{"compound": "orthorhombic Ag2GeS4Zn", "space_group": "Pmn21", "method": "r2SCAN + spin-orbit coupling", "remark": "The undoped crystal's own electrons and holes change the coefficient by 10 μV/K or more up to 10¹⁸ per cm³ at 900 K, and the second set's often at heavier doping and lower temperature too. Those values hang on the gap, and on giving electrons and holes the same relaxation time. r2SCAN usually makes a gap too narrow. HSE06 gives these bands a gap of 1.89 eV", "undoped electrical conductivity over relaxation time along the a axis at 900 K [×10¹⁸ per Ω m s]": 0.0053, "b-axis electrical conductivity per relaxation time σ/τ of the undoped material at 900 K [×10¹⁸ per Ω m s]": 0.0035, "intrinsic c-axis conductivity normalised by the relaxation time τ at 900 K [×10¹⁸ per Ω m s]": 0.0036}
{"compound": "TeAsI", "space_group": "C2/m", "method": "r2SCAN+D3(BJ)", "ΔEf [eV atom⁻¹]": -0.2}